Simulation summary

When Sn2PbSi in I-42d (+2% uniaxial strain along [110], other dimensions held) is calculated with MACE-MPA-0 (machine-learned potential), the energy relative to the unstrained structure is 1.764 meV/atom and the applied uniaxial stress (σ > 0 for tension) is 0.856 GPa.

We ran r²SCAN on V2P in Pnma and found that its reflectance at 450 nm is 55 %, its reflectance at 550 nm is 55 %, its reflectance at 633 nm is 58 % and its reflectance at 650 nm is 58 %.

We ran r2SCAN+rVV10 with HSE06 band edges on I-42m Ag2BaGeS4(110) on P-3m1 HfS2(0001) and found that its barrier height for holes going from Ag2BaGeS4 to HfS2 is 1.23 eV and its barrier height for electrons going from HfS2 to Ag2BaGeS4 is 1.01 eV.

We ran HSE06 on interstitial Zr in Sr2Zr3O8 in C2/m and found that its (4+/3+) defect level above the top of the valence band is 3.92 eV, its (4+/3+) defect level below the bottom of the conduction band is 1.59 eV, its (+/0) defect level above the top of the valence band is 4.86 eV, its (+/0) defect level below the bottom of the conduction band is 0.64 eV, its (0/-) defect level above the top of the valence band is 5.20 eV and its (0/-) defect level below the bottom of the conduction band is 0.30 eV.

We ran r2SCAN+rVV10 on CrHfO5 in Pnma and found that its mean atomic volume is 17.5 A^3/atom.

We ran r²SCAN on moncheite (PtTe2) and found that its Tc assuming an effective Coulomb repulsion μ* of 0.10 is 0.15 K and its Tc assuming an effective Coulomb repulsion μ* of 0.16 is 0.00 K.

We ran HSE06 on the (Ba_Hf–Zr_Hf) defect complex in baddeleyite-type HfO2 (remark: the host may rearrange around Ba_Hf–Zr_Hf(+1); a lower state of Ba_Hf–Zr_Hf(+1) may be missing; shallow levels aren't counted) and found that its maximum stable defect charge q is 1 e.

When Mg2GeSiP4 in I-4 is calculated with r²SCAN, the lowest q = 0 optical phonon frequency ν_opt (minus sign if imaginary) is 124.0 cm^-1, the ⟨ε∞⟩ is 8.075 and the orientationally averaged refractive index in the long-wavelength limit is 2.842.